## Hf3Ge2 (P4/mbm)
DFT-r2SCAN results
ρ$_{calc}$: 12.06 g cm⁻³
formation energy ΔE$_{cp}$ relative to the most competing phases: -13 meV per atom
cohesive energy of the solid: 6.13 eV/atom
N(E$_F$): 0.61 per eV per atom